Simulation summary

Within r2SCAN meta-GGA, trigonal BaBi2Se6 (space group P-31m) is found to have a density of 5.725 g/cm³, a mean distance to the nearest neighbour of 2.731 Å, a lattice constant a of 7.597 Å, a lattice constant c of 5.972 Å and a mean distance from the Se site to its 2 nearest neighbours of 2.752 Å. orthorhombic Ba24Sr11LuO36 (space group Pmmm) (ISPIN = 1) was studied in r2SCAN0, where its density equals 5.95 g/cm³. Within r2SCAN+rVV10, amorphous bismuth gallium lead oxide (Ga/(Bi+Ga+Pb) = 0.22, Pb/(Bi+Ga+Pb) = 0.1) (remark: a learned potential made the glass) is found to have a density of 7.71 g/cm³. Sr3BiN (space group P63/mmc) was studied in r2SCAN meta-GGA, where its density equals 5.58 g/cm³ and its energy above competing phases equals -168 meV/atom. Within r2SCAN+rVV10, amorphous tin zinc tungsten indium oxide (Zn/(Sn+Zn+W+In) = 0.23, W/(Sn+Zn+W+In) = 0.2, In/(Sn+Zn+W+In) = 0.12) (remark: a learned potential made the glass) is found to have a density of 6.518 g/cm³, a Young's modulus of 90.381 GPa, a mean coordination of the cations of 5.357, a mean bond length of 2.017 Å and a formation energy of -1.847 eV/atom. Within r2SCAN+rVV10, amorphous Hf63Si37 oxide (remark: a learned potential made the glass) is found to have a density of 6.68 g/cm³. In the lab, NaBiO3 (R-3) shows a density of 6.5 g/cm³ (given as relative density). Within r2SCAN+rVV10, ilmenite sodium bismuthate(V) (space group R-3) is found to have a density of 6.62 g/cm³, an energy above competing phases of -10 meV/atom and a cohesive energy of 3.75 eV/atom. Within r2SCAN+U, monoclinic Co7IrAs16O48 (space group C2/m) is found to have a density of 5.93 g/cm³ and an energy above competing phases of 30 meV/atom. Within r2SCAN meta-GGA, a randomly mixed alloy of Co0.067Al0.933P (space group F-43m) is found to have a density of 2.47 g/cm³. CrMo2Au12 (space group I4/m) was studied in r2SCAN meta-GGA, where its density equals 16.75 g/cm³, its mean distance to the nearest neighbour equals 2.860 Å, its lattice constant a equals 6.513 Å, its lattice constant c equals 12.18 Å, its mean distance from Cr to its 12 nearest neighbours equals 2.891 Å and its mean distance from Mo to its 12 nearest neighbours equals 2.889 Å. Measurements on LuCuSe2 (trigonal, P-3) find a density of 7.35 g/cm³ (X-ray). hexagonal LuCuSe2 (space group P63mc) was studied in r2SCAN meta-GGA, where its density equals 7.37 g/cm³, its energy above competing phases equals 19 meV/atom and its cohesive energy equals 4.67 eV/atom. Measurements on Cu3As (I-43d) find a density of 8 g/cm³ (cubic). Cu3As (space group I-43d) was studied in r2SCAN meta-GGA, where its density equals 8.04 g/cm³, its energy above competing phases equals 7 meV/atom, its cohesive energy equals 3.63 eV/atom and its states at Fermi level equals 0.20 per eV per atom.